Calculated properties

r2SCAN+rVV10 run on amorphous In14Te67Se19 (remark: a learned potential made the glass) finished: mass density = 5.640 g/cc, Young's modulus = 20.1 GPa, ⟨CN⟩ = 2.70, average bond distance = 2.779 Å, formation energy relative to the pure elements = -0.0941 eV per atom
r²SCAN run on CuRh3Sb4Sr2 (P-4m2) finished: ρ = 7.72 g/cc
r2SCAN+U run on FO3Ti2 (Pmn21) finished: electric field gradient V_zz at F = -6.65 ×10²¹ V/m², η_Q(F) = 0.88
r²SCAN run on CaLi2O7Ta2 (I4/mmm) finished: electron band mass = 0.46 m0
r²SCAN run on Au2La (P6/mmm), (10-11) facet, terminated by Au over La finished: isotropic surface stress f (tensile positive) = 0.4 N/m
r2SCAN+rVV10 run on AuBa4ClI2 (P2/m) finished: E_f = -1.53 eV per atom
HSE06 run on Bi2CaMgNa2 (Pmc21) finished: calculated band gap = 0.57 eV
r²SCAN run on Au2Ca3In4 (C2/m) finished: spectral width of the hyperbolic regime = 0.00 eV, mean imaginary dielectric constant ε₂ due to interband transitions at wavelengths of 800 to 2500 nm = 28
r2SCAN+rVV10 run on Cs2I5Li2Na (C2/m) finished: electron band mass = 0.34 m0
r2SCAN+rVV10 run on CdHgS2 (Pmn21), (010) facet, terminated by HgS over HgS, from the bulk band edges finished: VBM depth below vacuum = 5.99 eV
r2SCAN with HSE06 band edges run on O8P2SrZr (P-1), O_i finished: E_ZPL (electron capture, initial charge -1) = 3.09 eV, structural relaxation energy after a defect of charge -1 captures an electron = 1.93 eV, average phonon energy ⟨ħω⟩ for electron trapping at a defect of charge -1 = 86 meV, classical electron capture barrier for charge state -1 = 0.18 eV, luminescence band maximum for radiative capture of an electron by the defect with charge -1 = 1.17 eV, 300 K emission peak width (FWHM) for capture of a CBM electron by the -1 charge state = 0.99 eV
r²SCAN run on Ba5Ga4Sr (C2/m) finished: Bader partial charge averaged over Ba sites = 0.80 e, Bader partial charge averaged over Sr sites = 1.25 e, Bader partial charge averaged over Ga sites = -1.25 e
r²SCAN run on GaMg2Ni2 (Immm) finished: wavelength of the reflectance dip = 400 nm, R at the reflectance dip = 44 %
r²SCAN run on MnP-type PdGe (Pnma) finished: shear modulus G = 53 GPa, Young's modulus = 141 GPa
r²SCAN run on In3La12Mg (P4/mmm), neutral V_La (site 1 of 5), pure-element reservoirs, 32-atom supercell finished: defect formation enthalpy ΔH_f = 0.84 eV
r²SCAN run on Na2Cr2AsS6 (C2/m) finished: m_e* (5° from a*) = 1.9 m0, electron mass 5° off the c-axis = 2.6 m0, conduction-band effective mass along b = 2.7 m0